- MgNi₂Pd₅ (112) surface (P4/mmm): r2SCAN meta-GGA vacuum work function 4.6 eV